Simulation summary

Task: estimate the r²SCAN result for B2LaN in #65.
Answer: theoretical band gap 0.00 eV